We ran r2SCAN on YNi4Pd (F-43m) and found that its field gradient Vzz (Y) is 0.00 ×10²¹ V/m², its field gradient Vzz (Ni) is 0.86 ×10²¹ V/m², its field gradient's asymmetry (Ni) is 0.00, its quadrupole coupling size (Ni) is 3.39 MHz, its highest NQR line (Ni) is 1.69 MHz and its field gradient Vzz (Pd) is 0.00 ×10²¹ V/m². We ran r2SCAN on orthorhombic Sc4GaGeO (No. 63) and found that its field gradient Vzz (Ga) is -2.71 ×10²¹ V/m², its field gradient's asymmetry (Ga) is 0.01, its quadrupole coupling size (Ga) is 11.2 MHz, its highest NQR line (Ga) is 5.60 MHz, its field gradient Vzz (Ge) is -3.91 ×10²¹ V/m² and its field gradient's asymmetry (Ge) is 0.03. We ran r2SCAN on tetragonal Fe4Rh4Pd5 (No. 87) and found that its field gradient Vzz (Fe) is -2.32 ×10²¹ V/m², its field gradient's asymmetry (Fe) is 0.13, its field gradient Vzz (Rh) is 2.31 ×10²¹ V/m² and its field gradient's asymmetry (Rh) is 0.02. We ran r2SCAN+rVV10 on AgIn2SbTe2 (I-4m2) and found that its field gradient Vzz (Sb) is 1.03 ×10²¹ V/m², its field gradient's asymmetry (Sb) is 0.00, its quadrupole coupling size (Sb) is 13.5 MHz, its highest NQR line (Sb) is 4.05 MHz, its field gradient Vzz (Te) is -28.4 ×10²¹ V/m² and its field gradient's asymmetry (Te) is 0.69.